{"formula": "SnSe (tin selenide)", "sg": "#42", "xc": "r2SCAN+rVV10", "tin electric field gradient (V_zz) [×10²¹ V/m²]": -12.6, "asymmetry parameter η of the Sn EFG tensor": 0.15, "selenium electric field gradient (V_zz) [×10²¹ V/m²]": -2.98, "asymmetry parameter η of the Se EFG tensor": 0.58}